First-principles data

Formula, Space group, Theory, Remark, Result
platinum telluride (Pt₃Te₈), R-3, r2SCAN+rVV10, -, volume of the unit cell (hexagonal axes) 828.0 Å³; number of formula units Z 3; volume per atom 25.09 Å³
Sr3ScAs3, Cmce, r2SCAN+rVV10, -, volume of the unit cell 1697 Å³; number of atoms in the cell 56
Ba₃Ge₂Si₂Te, P2₁/m, r2SCAN+rVV10, -, volume of the unit cell 1089 Å³; number of atoms in the cell 32; volume per atom 34.03 Å³
lead cadmium telluride (Pb₅CdTe₆), C2/m, GFN1-xTB (tight binding), -, volume of the unit cell 725.7 Å³; number of formula units Z 2
Cu₂Al intermetallic, Fm-3m, GGA-PBEsol, -, volume of the unit cell (12 atoms) 176.6 Å³
Cd₃HgS₃Se, P4/mmm, TM, -, volume of the unit cell 167.1 Å³; number of atoms in the cell 8; volume per atom 20.88 Å³
NbW₃ intermetallic, P4/mmm, MACE-MPA-0 (machine-learned potential), -, volume of the unit cell 66.12 Å³; number of formula units Z 1
ErPt₃ intermetallic, Pm-3m, r2SCAN+D4, -, volume of the unit cell 66.68 Å³; number of formula units Z 1
tantalum tungsten molybdenum silicide (TaW₂MoSi₈), Pmmm, rMS-RPBEl, -, volume of the unit cell (12 atoms) 164.5 Å³
γ′-Ni₃Al, -, r²SCAN, -, volume of the unit cell (Z = 1) 43.84 Å³; volume per atom 10.96 Å³
Cs2Mg2SbBi, P4mm, PET-OMat-S (machine-learned potential), -, volume of the unit cell (Z = 1) 232.5 Å³
sodium indium bromide (NaInBr₂), P4/mmm, r2SCAN+rVV10, -, volume of the unit cell 126.0 Å³; number of formula units Z 1
Ag₄SeTe, Pc, GGA-PBEsol, -, volume of the unit cell (12 atoms) 248.0 Å³; volume per atom 20.66 Å³
Zr₂Al₃ intermetallic, P4/m, LDA, -, volume of the unit cell 176.7 Å³; number of formula units Z 2
HfZrZnIn intermetallic, I4/mmm, HISS, -, volume of the unit cell 318.9 Å³; number of atoms in the cell 16
EuPdSn intermetallic, Pnma, r²SCAN, -, volume of the unit cell 284.2 Å³; number of atoms in the cell 12; volume per atom 23.68 Å³
zinc selenide (ZnSe), R3m, GGA-PBEsol, -, volume of the unit cell (hexagonal axes) 538.0 Å³; number of atoms in the cell 24
AlSbO4, P-421m, r2SCAN+rVV10, -, volume of the unit cell 121.9 Å³; number of atoms in the cell 12; volume per atom 10.16 Å³
TiV₂CN₂, P-6m2, SevenNet-0 (machine-learned potential), -, volume of the unit cell (Z = 1) 56.80 Å³
K₃Cr₂P₃S₁₂, P2₁/c, HSE06+D3, it relaxed far from the starting structure, volume of the unit cell 1952 Å³; number of formula units Z 4
Co₄Ni₃Cu intermetallic, Pmmm, EAM (force field), -, volume of the unit cell 89.02 Å³; number of atoms in the cell 8
W₂Co intermetallic, I4/mcm, N12, -, volume of the unit cell (12 atoms) 166.4 Å³; volume per atom 13.87 Å³
Pb₄Te₃S, Pm-3m, LDA, -, volume of the unit cell 246.9 Å³; number of formula units Z 1; volume per atom 30.86 Å³
lanthanum scandium niobium oxide (LaScNb₂O₈), I-4, MACE-MPA-0 (machine-learned potential), -, volume of the unit cell 311.5 Å³; number of formula units Z 2
Ta₃BiN₄O₄, Cm, r²SCAN, -, volume of the unit cell 341.0 Å³; number of formula units Z 2
Sn₂Ge₉Pb, P3m1, r2SCAN+SOC, -, volume of the unit cell 315.3 Å³; number of formula units Z 1
Mo₇Ir intermetallic, I4/mmm, PET-OMat-S (machine-learned potential), -, volume of the unit cell 250.5 Å³; number of formula units Z 2
barium copper silicide (BaCu₁₂Si₆), R-3m, r²SCAN, -, volume of the unit cell (hexagonal axes) 839.6 Å³; number of formula units Z 3; volume per atom 14.73 Å³
lanthanum aluminum germanide (LaAl₂Ge₂), P-3m1, GGA-PBEsol, -, volume of the unit cell (Z = 1) 110.1 Å³
UPd2Ga2, I4/mmm, GGA-PBEsol, -, volume of the unit cell 175.0 Å³; number of formula units Z 2
Mg6Ga2N, Fm-3m, PET-OMat-S (machine-learned potential), -, volume of the unit cell 648.7 Å³; number of formula units Z 4; volume per atom 18.02 Å³
PbBOF₃, P2₁/c, r2SCAN+rVV10, -, volume of the unit cell 279.6 Å³; number of formula units Z 4